compound; space group; case; functional; remark; result; expt.
Sn4Pb; I4/m; -; DFT (r2SCAN); -; lowest optical phonon at the zone centre (negative if imaginary) 41.44 cm⁻¹; -
monoclinic C11H21N2O5P; P2_1; -; hybrid DFT (HSE06); -; "theoretical least direct gap 5.44 eV; theoretical band gap with spin-orbit coupling 5.40 eV"; -
2H-MoSeS; -; -; r2SCAN+rVV10; -; mean electron effective mass 0.64 electron masses; -
trigonal GaFeMoC; P-3m1; -; DFT (r2SCAN); -; "field gradient Vzz (Ga) -11.3 ×10²¹ V/m²; field gradient's asymmetry (Ga) 0.01; quadrupole coupling size (Ga) 46.9 MHz; highest NQR line (Ga) 23.5 MHz"; -
orthorhombic Mn2K3H2Cl5; Immm; -; hybrid DFT (HSE06); -; theoretical band gap 4.37 eV; -
trigonal VLiTeO6; P-31c; -; DFT (r2SCAN); -; "electrons per atom (filled shells, V 3d) 2.8; band centre from the valence band top (filled shells, V 3d) -3.24 eV; electrons per atom (filled shells, Te 5s) 0.7; band centre from the valence band top (filled shells, Te 5s) -8.85 eV; electrons per atom (filled shells, Te 5p) 1.2; band centre from the valence band top (filled shells, Te 5p) -5.09 eV"; -
rhombohedral Pb3Sn2Si3; R3m; -; DFT (r2SCAN); -; formation energy 0.30 eV per atom; -
BaIn2P2; P21/m; at 300 K; r2SCAN+rVV10; -; "median speed (heat carriers along the worst direction) 1.0 km/s; median lifetime (heat carriers along the worst direction) 20 ps"; -
tetragonal SnHg2GeP4; I-4; -; r2SCANh; -; net magnetic moment 0.00 μB per atom; -
rhombohedral GeNbP3O12; R3c; -; DFT (r2SCAN); -; "electron mass (in the ab plane) 3.2 m_e; electron mass (along c) 2.8 m_e"; -
rhombohedral Ga4Cu2NiY; R-3m; -; DFT (r2SCAN); -; "electrons per atom (filled shells, Ga 4s) 1.1; band centre from the Fermi level (filled shells, Ga 4s) -6.99 eV; electrons per atom (filled shells, Ga 4p) 2.4; band centre from the Fermi level (filled shells, Ga 4p) -3.76 eV"; -
triclinic C13H15NO5; P-1; -; r2SCAN+rVV10; -; "energy above hull 191 meV/atom; cohesive energy 4.88 eV/atom; density 1.49 g/cm³"; -
monoclinic ThCe2K3S6; C2/m; -; r2SCAN+rVV10; -; theoretical band gap with spin-orbit coupling 0.00 eV; -
cubic Mg4YSr; F-43m; -; DFT (r2SCAN); -; "unscreened plasma energy of free electrons 3.56 eV; lowest plasmon 10.32 eV; plasmonic quality −ε1/ε2 at 633 nm 1.4; sunlight absorbed by an opaque piece 31 %; daylight through a 10 nm film 52 %; mean interband ε2 from 800 to 2500 nm 49"; -
orthorhombic MoO3; Pna2_1; fluorine atom occupying an oxygen lattice site, site at 0.2 0.29 0.46, multiplicity 4, Wyckoff letter a; r2SCAN with HSE06 band edges; further charges may be stable; "unpaired electrons (charge +1) 0.00; unpaired electrons (charge 0) 1"; -
tetragonal Zn3TcZr4; P4/mmm; -; DFT (r2SCAN); -; states at the Fermi level 0.45 per eV per atom; -
trigonal Nb2C; P-3m1; -; r2SCAN+D4; -; formation energy -0.59 eV per atom; Nb2C (phase not stated): formation enthalpy = -45.4 kcal/mol (298 K)
tetragonal Al4InRh5; P4/mmm; thallium atom occupying an aluminum lattice site (site 1 of 2), site fraction 1/16; DFT (r2SCAN); -; substitution energy 3.63 eV; -
RbTaSe2; P63/mmc; elements: metals; r2SCAN+rVV10; -; energy of the cheapest swap of two unlike atoms 7.78 eV; -
Sc2ZrAuN; P4/mmm; -; DFT (r2SCAN); -; mean interband ε2 from 800 to 2500 nm 19; -
tetragonal PtIrFe2; I4/mmm; -; DFT (r2SCAN); -; bulk modulus 234 GPa; -
rhombohedral Ba3As2O8; R-3m; vacant barium site, 6c position, (x, y, z) = (0, 0, 0.21), growth chemical potentials minimizing the defect's E_form; r2SCAN with HSE06 band edges; -; "formation energy with Fermi level at valence band top (charge +1) 2.66 eV; formation energy with Fermi level at valence band top (charge -1) 3.94 eV; formation energy with Fermi level at valence band top (charge -2) 5.62 eV"; -
orthorhombic CuC2O4·3H2O; Pcca; -; r2SCAN+rVV10 shifted to the HSE06 gap; -; "refractive index at 589 nm (along a) 1.72; refractive index at 589 nm (along b) 1.50; refractive index at 589 nm (along c) 1.51"; -
Ca3In2P4; Pnnm; -; r2SCAN + SOC; -; "undoped conductivity over relaxation time (600 K) 6.7e-05 ×10¹⁸ per Ω m s; undoped conductivity over relaxation time (900 K) 0.0052 ×10¹⁸ per Ω m s"; -